Computed values

| crystal | space group | functional | remark | result |
|---|---|---|---|---|
| K₂MnO₆Tl₂ | No. 12 | DFT-r2SCAN | - | net moment per formula unit 0.00 μB |
| CoFeVZn | No. 216 | DFT-r2SCAN | - | magnetic moment per formula unit 0.00 μB |
| NbS₄V | No. 187 | DFT-HSE06 | another spin order may be lower | magnetic moment per formula unit 2.00 μB |
| Mg₄O₅V | No. 87 | WC | not the ground state | total magnetic moment 3.0 μB per formula unit |
| rock-salt CaTe | No. 225 | r²SCAN+rVV10 | - | total magnetic moment 0.00 μB/formula unit |
| AlN | F-43m | HSE06+D3 | - | magnetic moment per formula unit 0.00 μB |
| MoPt6Ga | P4/mmm | DFT-r2SCAN | - | net magnetic moment 1.19 μB/formula unit |
| Fe2CoNi | P2/m | SCAN | - | total magnetic moment 8.06 μB per formula unit |
| O₂₀TiV₁₉ | No. 79 | r²SCAN+U | - | magnetic moment per formula unit 1.00 μB |
| AgInCr4Se8 | F-43m | DFT-PBEsol | - | magnetic moment 11.97 μB per formula unit |
| CsSe₁₂Zr₉ | No. 189 | DFT-r2SCAN | the magnetic order is undecided | total magnetic moment 4.83 μB/formula unit |
| CuCo5Ge3 | P63/mcm | DFT-r2SCAN | - | total magnetic moment 4.12 μB/formula unit |
| Lu2MoO5 | Cmcm | DFT-r2SCAN | - | net moment 0.00 μB/formula unit |
| AgSe₂Tb | No. 109 | rev-vdW-DF2 | 4f moments left out | total spin moment per formula unit 0.00 μB |
| Hf2Zr3Ga3 | P63/mcm | DFT-PBEsol | - | total magnetic moment per formula unit 0.00 μB |
| La₂Pt | No. 62 | DFT-PBEsol | - | magnetic moment 0.00 μB/formula unit |
| Ag2BiNi2V2O8(AsO4) | Cc | r²SCAN+U | - | net moment m per formula unit 0.00 μ_B |
| As₂Mn₂O₇ | No. 14 | DFT-r2SCAN | - | total magnetic moment 0.00 μB per formula unit |
| Ni10Ir5OsTe32 | C2/m | DFT-r2SCAN | - | magnetic moment 0.00 μB/formula unit |
| Be₂GeNiRu₂ | No. 164 | DFT-r2SCAN | - | net moment m per formula unit 0.00 μ_B |
| GePbTe₂ | No. 8 | r²SCAN+rVV10 | - | total spin moment per formula unit 0.00 μB |
| CFeIrTe | No. 31 | DFT-HSE06 | - | net magnetic moment 0.00 μB/formula unit |
| Mn7Pd | Im-3m | DFT-HSE06 | another spin order may be lower | magnetic moment per formula unit 30.21 μB |
| VZn2 | Fd-3m | DFT-PBE | - | total magnetic moment 0.00 μB/formula unit |